Formula & Symmetry & Functional & Result \\
\hline
SnFBr & P2$_{1}$/m & rVV10 & cell volume 156.2 Å³; number of atoms in the cell 6 \\
LaYGe2 & Amm2 & optPBE-vdW & volume of the conventional unit cell 202.9 Å³; number of atoms in the cell 8 \\
CuAuO$_{2}$ & P$\bar{3}$m1 & MACE-MPA-0 (machine-learned potential) & unit cell volume (Z = 1) 47.87 Å³ \\
dicalcium cuprate & Immm & DFT-r2SCAN & cell volume (12 atoms) 148.7 Å³ \\
TaFeGe & P4/nmm & DFT-r2SCAN & unit-cell volume 88.20 Å³; number of atoms in the cell 6; volume per atom 14.70 Å³ \\
Si13C & Imm2 & MACE-MPA-0 (machine-learned potential) & volume of the conventional unit cell 529.3 Å³; number of atoms in the cell 28 \\
calcium imide & R3m & r2SCAN+rVV10 & unit cell volume (hexagonal axes, Z = 3) 99.99 Å³ \\
NaVF$_{5}$ & Pnma & PBE+U & volume of the unit cell (28 atoms) 420.8 Å³; volume per atom 15.03 Å³ \\
Ga$_{5}$PAs$_{4}$ & R3m & DFT-PBE & volume of the conventional unit cell (hexagonal axes) 694.1 Å³; number of formula units Z 3; volume per atom 23.14 Å³ \\
In2BAs3 & Cm & PET-OMAD-S (machine-learned potential) & cell volume 269.7 Å³; number of atoms in the cell 12; volume per atom 22.48 Å³ \\
CuFeF$_{5}$ & P$\bar{1}$ & r2SCAN+U & volume of the conventional unit cell 90.44 Å³; number of atoms in the cell 7 \\
Mo$_{3}$Cr$_{3}$Pb$_{2}$ & R32 & DFT-PBEsol & cell volume (hexagonal axes) 372.4 Å³; number of atoms in the cell 24; volume per atom 15.52 Å³ \\